{"formula": "hexagonal AgLiTe", "sg": "P-6m2", "xc": "PET-OMAD-S (machine-learned potential)", "volume of the conventional unit cell [Å³]": 74.62, "number of formula units Z": 1, "volume per atom [Å³]": 24.87}
{"formula": "MnInO3", "sg": "Cc", "xc": "r²SCAN", "volume of the conventional unit cell (20 atoms) [Å³]": 225.6}
{"formula": "SiGe", "sg": "Amm2", "xc": "GGA-PBEsol", "volume of the conventional unit cell [Å³]": 340.8, "number of formula units Z": 8}
{"formula": "tetragonal AlNiPt2", "sg": "P4/mmm", "xc": "r2SCAN+rVV10", "volume of the conventional unit cell [Å³]": 53.47, "number of formula units Z": 1, "volume per atom [Å³]": 13.37}
{"formula": "monoclinic Ag2SiS3", "sg": "Cc", "xc": "PET-OMat-S+D3(BJ) (machine-learned potential)", "volume of the conventional unit cell [Å³]": 494.1, "number of atoms in the cell": 24}
{"formula": "orthorhombic HgZnMg2STe3", "sg": "Pmm2", "xc": "r²SCAN", "volume of the conventional unit cell [Å³]": 238.4, "number of formula units Z": 1, "volume per atom [Å³]": 29.81}
{"formula": "tetragonal ordered AgAl0.5Ga0.5S2", "sg": "I-4", "xc": "PET-OMAD-S (machine-learned potential)", "volume of the conventional unit cell [Å³]": 333.1, "number of atoms in the cell": 16}
{"formula": "NbAgCo3Ni", "sg": "R3m", "xc": "LDA", "remark": "doubtful", "volume of the conventional unit cell (hexagonal axes) [Å³]": 212.4, "number of atoms in the cell": 18}
{"formula": "YGG (YGG)", "xc": "r2SCANh", "volume of the conventional unit cell [Å³]": 1838, "number of formula units Z": 8}
{"formula": "monoclinic ordered InZrSe1.5S1.5", "sg": "Pm", "xc": "HSE", "volume of the conventional unit cell [Å³]": 245.9, "number of atoms in the cell": 10}
{"formula": "monoclinic GeSi7", "sg": "Cm", "xc": "r²SCAN", "volume of the conventional unit cell [Å³]": 327.1, "number of formula units Z": 2}
{"formula": "trigonal Pt2HfP2", "sg": "P-3m1", "xc": "PET-OMat-S (machine-learned potential)", "volume of the conventional unit cell [Å³]": 85.40, "number of formula units Z": 1}
{"formula": "Sc3AuN", "sg": "Imma", "xc": "r²SCAN", "volume of the conventional unit cell (Z = 4) [Å³]": 336.8}
{"formula": "trigonal Sn3TaS2Se6", "sg": "P3m1", "xc": "rev-vdW-DF2", "volume of the conventional unit cell (12 atoms) [Å³]": 293.5}
{"formula": "monoclinic TaHfSi4", "sg": "P2/c", "xc": "GGA-PBE", "volume of the conventional unit cell [Å³]": 184.7, "number of atoms in the cell": 12}
{"formula": "Li4SO", "sg": "P4/mmm", "xc": "LDA", "volume of the conventional unit cell (6 atoms) [Å³]": 66.61}
{"formula": "rhombohedral Sn3CrP4", "sg": "R-3m", "xc": "r2SCAN+rVV10", "volume of the conventional unit cell (hexagonal axes) [Å³]": 471.6, "number of formula units Z": 3}
{"formula": "rhombohedral Y2MgGeO6", "sg": "R-3", "xc": "r²SCAN", "volume of the conventional unit cell (hexagonal axes) [Å³]": 327.9, "number of formula units Z": 3}
{"formula": "tetragonal GdTlCs2Te4", "sg": "I-42m", "xc": "r2SCAN+rVV10", "volume of the conventional unit cell (16 atoms) [Å³]": 641.0}
{"formula": "tetragonal FeLi2O4", "sg": "I-42d", "xc": "r2SCAN+U", "volume of the conventional unit cell [Å³]": 319.8, "number of atoms in the cell": 28}
{"formula": "trigonal In2PAs", "sg": "P3m1", "xc": "GFN1-xTB (tight binding)", "volume of the conventional unit cell [Å³]": 109.0, "number of formula units Z": 1}
{"formula": "hexagonal Ag4MgCa", "sg": "P6/mmm", "xc": "r²SCAN", "volume of the conventional unit cell (Z = 1) [Å³]": 127.3}
{"formula": "ZnAl2GeSe6", "sg": "C2", "xc": "r2SCAN+rVV10", "volume of the conventional unit cell (Z = 16) [Å³]": 3909, "volume per atom [Å³]": 24.43}
{"formula": "orthorhombic Zn2MgO3", "sg": "Pmn21", "xc": "PET-MAD-S 1.6 (machine-learned potential)", "volume of the conventional unit cell (12 atoms) [Å³]": 141.6, "volume per atom [Å³]": 11.80}